1. Ta4Ti3W (P4/mmm, no. 123): PET-OMAD-S (machine-learned potential) elastic constant C44 28.96 GPa, Poisson's ratio (Hill average) 0.432, longitudinal speed of sound in a polycrystal 3.661 km/s, transverse speed of sound in a polycrystal 1.268 km/s, elastic Debye temperature 167.5 K